compound, space group, method, vibrational entropy at 50 K [J/(mol K)], vibrational entropy at 100 K [J/(mol K)], vibrational entropy at 200 K [J/(mol K)], vibrational entropy at 298 K [J/(mol K)], vibrational entropy at 600 K [J/(mol K)], vibrational entropy at 1000 K [J/(mol K)], measured
Cd3ZnSe4, P-43m, r2SCAN+rVV10, 60.8, 140.0, 256.0, 330.4, 467.2, 568.8, -
La3GaO6, Cmc2_1, DFT-r2SCAN, 18, 65, 161, 237, 394, 518, -
Sr3Cu2Fe2O5Se2, I4/mmm, DFT-r2SCAN, 46, 140, 301, 417, 644, 819, -
Hf2O(PO4)2, Cmce, DFT-r2SCAN, 13, 53, 144, 221, 396, 547, -
beta-K2Te2, P63/mmc, r2SCAN+rVV10, 44.4, 95.2, 158.4, 197.2, 266.0, 316.8, -
Ga2S3, Cmc2_1, r2SCAN+rVV10, 14.0, 43.5, 100.0, 142.0, 224.0, 287.0, Ga2S3 (Cc): standard entropy 139.75 J/(mol K) (298 K)
SnP2Se3S3, R3, r2SCAN+rVV10, 37.8, 101.7, 205.2, 279.9, 426.6, 538.2, -
CdC2H3PO3·H2O, Pmn2_1, r2SCAN+rVV10, 21, 60, 133, 191, 330, 458, -
LiP, P2_1/c, DFT-r2SCAN, 2.2, 10.4, 30.2, 46.2, 78.4, 103.2, -
LiH3As2O7, C2/m, DFT-r2SCAN, 13, 43, 113, 179, 339, 480, -
Ag4GeP10, R3m, DFT-r2SCAN, 51, 147, 309, 432, 674, 861, -
Ba2Ir3O8, C2/m, DFT-r2SCAN, 31, 88, 196, 287, 485, 644, -
BiAlS2, C2/c, DFT-r2SCAN, 20.4, 46.4, 92.4, 126.4, 192.0, 242.4, -
ordered Cd0.5Zn0.5Te, Cm, r2SCAN+rVV10, 17.6, 39.8, 70.0, 89.0, 123.4, 148.6, -
TiW7, Im-3m, DFT-r2SCAN, 15.2, 72.0, 176.0, 248.0, 383.2, 484.0, -
Na2B2S5, Pnma, DFT-r2SCAN, 36.9, 96.3, 188.1, 255.6, 392.4, 502.2, -
B2 CoGa, Pm-3m, DFT-r2SCAN, 3.0, 15.0, 39.6, 57.4, 90.8, 116.0, -
Rb4Fe2O5, C2/c, r2SCAN+U, 54, 139, 265, 354, 531, 668, -
Li3Ni2SbO6, C2/m, r2SCAN+U, 7, 36, 125, 206, 388, 534, -
Ag2MnGaSe4, I-4, r2SCAN+rVV10, 66.4, 144.8, 258.4, 332.8, 468.8, 570.4, -
Rb2CrO4, Pnma, DFT-r2SCAN, 35.7, 88.2, 161.7, 212.8, 317.8, 402.5, "standard entropy 218 J/(mol K) (orthorhombic, 298 K)"
Sn2Se3, Cc, r2SCAN+rVV10, 48.0, 102.5, 176.5, 224.0, 309.5, 372.5, -
NiHfF6, R-3, r2SCAN+U, 17.6, 60.0, 140.0, 202.4, 328.8, 427.2, -
BS2, P2_1/c, r2SCAN+rVV10, 8.7, 22.8, 47.1, 66.3, 108.9, 144.6, -
YPdF6, P-1, DFT-r2SCAN, 24.8, 69.6, 153.6, 218.4, 346.4, 445.6, -
InF2, C2/c, DFT-r2SCAN, 14.4, 37.2, 72.9, 98.1, 147.3, 184.8, -
BaS2, C2/c, r2SCAN+rVV10, 15.6, 42.6, 82.8, 109.5, 159.9, 197.7, -
CuZnP2O7, P-1, DFT-r2SCAN, 12, 46, 120, 184, 331, 459, -
Rb2NiCl6, Fm-3m, r2SCAN+U+rVV10, 48.6, 126.9, 246.6, 328.5, 479.7, 593.1, -
Co5Al4Si, P4/mmm, DFT-r2SCAN, 5, 37, 130, 208, 369, 493, -
KZnCrF6, P-31c, r2SCAN+U, 22.5, 68.4, 157.5, 227.7, 370.8, 482.4, -
MgAuGa, P-62m, DFT-r2SCAN, 17.7, 46.2, 89.1, 117.0, 168.0, 206.1, -